Simulation summary

[PBEsol+U] tetragonal CaPbTi₂O₆ in P4/mmm, no. 123: unit cell volume (Z = 1) = 119.4 Å³
[HSE12s] trigonal TaNb₇N₄ in P3m1, no. 156: volume of the unit cell = 160.5 Å³, number of atoms in the cell = 12
[DFT-r2SCAN] tetragonal GdY(PO₄)₂ in I4̄m2, no. 119: cell volume V = 292.6 Å³, number of atoms in the cell = 24, volume per atom = 12.19 Å³
[rev-vdW-DF2] trigonal WHfS₂Se₂ in P3m1, no. 156: volume of the conventional unit cell (Z = 1) = 127.8 Å³
[PBEsol+D3(BJ)-ATM] trigonal Hf₃B₂N in P3̄m1, no. 164: cell volume V (6 atoms) = 75.50 Å³
[rev-vdW-DF2] monoclinic AlB₂N₃ in Cm, no. 8: unit cell volume (12 atoms) = 104.7 Å³
[DFT-r2SCAN] orthorhombic K₄P₃ in Cmcm, no. 63: unit-cell volume = 840.3 Å³, number of atoms in the cell = 28
[DFT-PBEsol] tetragonal Cu₅AgP in P4/mmm, no. 123: unit cell volume (7 atoms) = 91.47 Å³, volume per atom = 13.07 Å³
[DFT (LDA)] monoclinic PbGeSi₆C₆Sn₂ in Pm, no. 6: cell volume = 228.3 Å³, number of formula units Z = 1
[MACE-MPA-0 (machine-learned potential)] scheelite-type sodium bismuth double tungstate in I4̄, no. 82: cell volume V (Z = 2) = 332.6 Å³, volume per atom = 13.86 Å³
[DFT-PBE] NaLiCu2O2 in Immm (remark: doubtful: the cell isn't fully relaxed): conventional cell volume = 340.7 Å³, number of atoms in the cell = 24
[DFT-HSE06] trigonal ScAlTeO₆ in P312, no. 149: conventional cell volume (9 atoms) = 97.02 Å³